Simulation summary

When C8H16CuN8Ni [P-1] is calculated with r²SCAN+rVV10, the average spin moment m_s per Cu site including the moments it induces is 1 μB.
We ran r²SCAN on Ir-193 Moessbauer spectrometry of Zr6Ir7Ga16 [Fm-3m, No. 225] and found that its mean isomer shift δ with respect to metallic iridium is -0.09 mm/s.
When beta-Ca3Al2N4 is calculated with HSE06 with spin-orbit coupling, the computed bandgap energy is 3.8 eV.
We ran r²SCAN on SrNiZn2Ga [P4/mmm, No. 123] and found that its unscreened plasma energy of the conduction electrons is 4.16 eV, its smallest eigenvalue of the unscreened plasma frequency tensor is 3.81 eV, its lowest bulk plasmon energy is 12.45 eV, its solar absorptance at zero transmittance is 49 %, its daylight transmission at 10 nm thickness is 19 % and its width of the photon-energy range with hyperbolic dispersion is 0.00 eV.
When LiNO3 [R-3c] is calculated with HSEsol, the volume is 9 Å³/atom.
We ran r²SCAN+U on CaMn4O8 [R-3m, No. 166] and found that its ρλ product along the least favorable axis is 266 ×10⁻¹⁶ Ω m² and its transport spin polarization P_t is -28 %.
When SrZn4Ge [P-6m2, No. 187] is calculated with r²SCAN, from the Fermi surface, the directionally averaged Drude plasma energy is 5.40 eV.
When Sb2Te [Cmcm, No. 63] is calculated with HSE06, the computed bandgap energy is 0.0 eV.
We ran r²SCAN on Ti3TaC4 [Pm-3m, No. 221] and found that its DOS at the Fermi level is 0.21 per eV per atom.
We ran r²SCAN+rVV10 with HSE06 band edges on a palladium (001) coating on tin dioxide (101) (rutile type) and found that its Schottky barrier to the conduction band is 0.30 eV.
We ran r²SCAN on a Cu2AlBS4(110) slab [I-4, No. 82] (terminated by CuBS2 over S, from the bulk band edges) and found that its surface EA is 3.4 eV.
When Cd5OS4 [I-4m2, No. 119] is calculated with r²SCAN shifted to the HSE06 gap, the n_o(589 nm) is 2.50 and the c-axis refractive index at 589 nm is 2.58.
When ordered PbZnS0.5Se1.5 [Pm, No. 6] (on the lattice of Pb2Cd2SSe3) is calculated with HSE06, the computed direct gap E_g,dir is 0.931 eV.
When NaMnInCl6 [P42nm, No. 102] is calculated with r²SCAN+U+rVV10, the principal EFG component V_zz at the Na site is 0.079 ×10²¹ V/m², the sodium electric field gradient (EFG) asymmetry parameter is 0.74, the unsigned quadrupole coupling constant (QCC) of Na is 0.200 MHz, the highest NQR transition frequency for Na is 0.109 MHz, the principal EFG component V_zz at the Mn site is 0.90 ×10²¹ V/m² and the manganese electric field gradient (EFG) asymmetry parameter is 0.70.
When lithium hexafluorophosphate [R-3, No. 148] is calculated with r²SCAN, the electron Fröhlich coupling constant is 4.11, the conduction-band polaron binding energy is 314 meV, the m*_pol (electron) is 2.1 m0 and the averaged LO-phonon energy E_LO is 72 meV.
We ran r²SCAN+rVV10 on Tl3ScSb2Te6 [C2/m, No. 12] and found that its distance between the nearest scandium and tellurium atoms is 2.96 Å, its distance between the nearest antimony and tellurium atoms is 3.06 Å and its distance between the nearest thallium and tellurium atoms is 3.37 Å.